Simulation summary

Crystal  Space group  Method  Cell volume (26 atoms) [Å³]
Al4CeFe8  I4/mmm  DFT-r2SCAN  368.4